Calculated properties

At the r2SCAN level, ordered Cd0.25Zn0.75O (space group P3m1, No. 156) shows a vertical energy gap from the conduction band edge to the next band up of 2.63 eV, a closest approach in energy of the top valence band to the next lower band around the VBM of 0.00 eV, a smallest principal effective mass of holes of 1.81 m_e, an effective hole mass m_h* along the direction of largest mass of 14.76 m_e, an energy separation between the VBM and the opposite-spin valence band edge of 0.00 eV and a vertical energy spacing from the valence band edge to the next band below of 0.00 eV.